Simulation summary

At the the study of adsorption in HSE06+D4 (starting from r2SCAN's structures) level, the (001) surface plane of As1 In1 Te3 (Cm) (slab: large) (remark: on one of two sides that nearly tie; at this coverage) shows a H* adsorption energy ΔE_ads (hybrid DFT, HSE06+D4) of -0.33 eV.